rhombohedral RuPt2Au (space group No. 166) / r2SCAN meta-GGA / field gradient's asymmetry (Ru) 0.00
orthorhombic Ag2SO4 (space group Fddd) / r2SCAN meta-GGA / field gradient Vzz (O) 13.8 ×10²¹ V/m² / field gradient's asymmetry (O) 0.22 / quadrupole coupling size (O) 8.53 MHz / highest NQR line (O) 2.53 MHz
tetragonal La2Pd4AgZn3 (space group No. 115) / r2SCAN meta-GGA / interband ε2 (0.5 eV) 62 / interband ε2 (0.75 eV) 65 / interband ε2 (1 eV) 45 / interband ε2 (1.25 eV) 26 / interband ε2 (1.5 eV) 19 / interband ε2 (2 eV) 11
CoAgSnGe2 (space group P3121) / r2SCAN meta-GGA / density 8.07 g/cm³ / energy above competing phases 198 meV/atom / cohesive energy 3.57 eV/atom / states at Fermi level 0.44 per eV per atom
hexagonal Hf2GaN (space group No. 194) / r2SCAN meta-GGA / superconducting gap 0.043 meV / London penetration depth 52 nm / coherence length 2200 nm / Sommerfeld coefficient with phonon enhancement 3.9 mJ/(K² mol of formula units) / states of both spins at Fermi level 0.30 per eV per atom / plasma energy 4.4 eV
trigonal ZnIrF6 (space group No. 163) / r²SCAN shifted to the HSE06 gap / refractive index at 589 nm (across c) 1.72 / refractive index at 589 nm (along c) 1.76
HgCd7Te8 (space group F-43m) / r²SCAN+rVV10 / bulk modulus 43 GPa
MgMnB2O5 (space group P-1) / HSE06 hybrid DFT / computed band gap 5.07 eV